Calculated properties

r²SCAN gives CuZn$_2$P$_2$O$_8$ (P-1, No. 2) (for T = 600 K) a force from third-order IFCs as % of that from second-order IFCs at classical thermal displacements of 20, a 4ph percentage of the scattering rate of heat-carrying modes of 13 and a tunnelling contribution as a percentage of thermal conductivity of 13.
r²SCAN+rVV10 predicts that In$_2$Ni$_3$S$_2$ shandite has a net magnetization of 0.0 μB per atom.
r²SCAN predicts that Sn$_3$Zn$_2$O$_8$ (C2/m, No. 12) (for T = 600 K) has a median heat-carrier speed in the most thermally conductive direction of 2.7 km s⁻¹ and a median lifetime of the phonons responsible for heat conduction along the easiest heat-flow direction of 18 ps.
r²SCAN predicts that CuLa$_3$O$_2$S$_3$ (Pnma, No. 62) (for T = 300 K) has a frequency below which phonons contribute 50% of κ$_L$ in 100 nm grains of 55 cm^-1 and a frequency below which phonons contribute 90% of κ$_L$ in 100 nm grains of 156 cm^-1.
r²SCAN+rVV10 predicts that Sn$_2$Sr$_6$NS (Fm-3m, No. 225) has a d$_{NN}$(Sr–N) of 2.55 Å, a d$_{NN}$(Sr–S) of 2.85 Å and a d$_{NN}$(Sr–Sn) of 3.82 Å.
r²SCAN+U predicts that Ti$_{11}$BaO$_{20}$ (P-1, No. 2) has an elastic constant C$_{45}$ of -1.5 GPa, an elastic constant C$_{46}$ of 2.7 GPa and an elastic constant C$_{56}$ of 2.6 GPa.
r²SCAN+rVV10 gives a tetragonal TiAl$_3$(001)/cubic NiO(100) junction (remark: this method failed a lab check: work of separation) an ideal work of separation of 2.43 J m⁻².
r²SCAN predicts that RhTi$_3$ (Pm-3n, No. 223) has a plasma frequency of 3.14 eV, a square root of the mean-square Fermi velocity of 2.52 ×10⁵ m/s, a ρ$_{0λ}$ product of 13.5 ×10⁻¹⁶ Ω m² and a current spin polarisation P of 6 %.
PBE0 gives a complex of C replacing B and a missing N atom in c-BN (remark: C_B–v_N can rearrange into a lower defect; at or just beyond a band edge in HSE06) a (2+/3+) charge transition level above the VBM of 0.26 eV and a (2+/3+) charge transition level below the CBM of 6.30 eV.
r²SCAN gives Sn$_2$In$_3$Ca (Cmmm, No. 65) an enthalpy of formation of -0.2 eV/atom.
r²SCAN with HSE06 band edges predicts that Sm replacing Sr in SrSi$_7$P$_{10}$ (P1, No. 1) (in the growth environment that most promotes this defect) has an E$_{form}$ (E$_F$ at midgap) of 0.85 eV.
r²SCAN shifted to the HSE06 gap predicts that ThGaBaN$_3$ (P2$_1$/m, No. 11) has a computed blueshift of the absorption onset from the bandgap of 0.68 eV, a photon energy at which the direct absorption coefficient reaches 10 μm⁻¹ of 3.70 eV, a linear absorption coefficient (direct transitions, 589 nm) of 0.00 per μm and a theoretical maximum power conversion efficiency of a 0.5 μm thick solar cell from direct absorption of 5.9 %.